First-principles data

HSE06 gives SrCaW2O8 (space group I-4m2) a theoretical band gap of 6.1 eV. HSE06 gives Na2Mg3F8 (space group C2/m) a theoretical band gap of 9.1 eV. r²SCAN+rVV10 predicts that Rb2YPuSe4 (space group P2/m) has a theoretical band gap of 0.6 eV. r²SCAN+rVV10 predicts that RbGe2SiP3 (space group Pmc21) has a theoretical band gap of 1.1 eV.